Calculated properties

compound & symmetry & case & functional & remark & result \\
\hline
amorphous (In$_{2}$O$_{3}$)$_{0.805}$(SnO$_{2}$)$_{0.165}$(ZnO)$_{0.031}$ & - & - & r2SCAN+rVV10 & a learned potential made the glass; this method failed its lab check; its conductivities tend to be low & k$_{AF}$ (T = 300 K) 0.813 W/m-K; thermal diffusivity at room temperature 0.326 mm²/s \\
Sc$_{4}$AgZnGa$_{2}$ & #166 & neutral Ga monovacancy, periodic cell with 32 atoms & HSE06 & - & DOS near E$_{F}$ (about ±0.4 eV) 0.552 states/eV per atom \\
InCrTeO$_{6}$ & #163 & - & r2SCAN+U & - & tellurium 5s occupation number per atom 0.7; centre of gravity of the occupied Te 5s states with respect to the top of the valence band -10.18 eV; tellurium 5p occupation number per atom 1.2; centre of gravity of the occupied Te 5p states with respect to the top of the valence band -6.24 eV; oxygen 2p occupation number per atom 5.0; centre of gravity of the occupied O 2p states with respect to the top of the valence band -3.44 eV \\
substitutional P on the Si site at the TiSi(101)/Si(001) interface & - & incorporated dose: 1.69x10^14 at/cm2 & r2SCAN & an idealized interface; this method failed its lab check & Schottky barrier height for electrons, φ$_{Bn}$ 0.41 eV; Schottky barrier height to p-type material, φ$_{Bp}$ 0.37 eV \\